First-principles data

Task: estimate the DFT-r2SCAN result for Be2TeSe in I-42d, no. 122.
Answer: energy of formation -0.67 eV/atom